First-principles data

| Compound | Symmetry | Case | Method | Remark | Result |
|---|---|---|---|---|---|
| rhombohedral NaCoC$_{2}$O$_{6}$ | R-3 | - | PBEsol | - | mass density 3.47 g/cc |
| hexagonal NaLi$_{5}$N$_{2}$ (sodium lithium nitride) | P6/mmm | - | r²SCAN | - | magnetic moment 0.00 Bohr magnetons per atom |
| monoclinic B$_{4}$CO$_{4}$ | Cc | - | HSE06 | - | calculated band gap 8.30 eV |
| chalcopyrite SnZnP$_{2}$ | I-42d | gap: HSE06, wavelength: 589, thickness: 500 | r2SCAN+rVV10 | - | calculated Kane energy E$_{P}$ of the lowest direct interband transition 12.63 eV |
| trigonal NiAl$_{2}$ intermetallic | P-3m1 | - | PBEsol | - | minimum optical phonon frequency ω$_{min}$ at the Γ point (imaginary modes negative) 170.4 cm⁻¹ |
| orthorhombic Rb$_{2}$AgVS$_{4}$ (rubidium silver vanadium sulfide) | Fddd | - | r2SCAN+rVV10 | - | mass density 3.46 g/cc; formation energy with respect to competing phases -29 meV per atom; cohesive energy (E$_{coh}$) 3.88 eV per atom |
| trigonal LuCu$_{2}$ScS$_{4}$ (lutetium copper scandium sulfide) | P3m1 | - | HSEsol | - | calculated band gap 2.04 eV |
| hexagonal CsTiCl$_{3}$ (cesium titanium chloride) | P6$_{3}$/mmc | -0.5% biaxial strain in the (0001) plane | PBE | doubtful: the k-mesh, or the interpolation on it, may be too coarse | magnetic moment 0.23 Bohr magnetons per atom |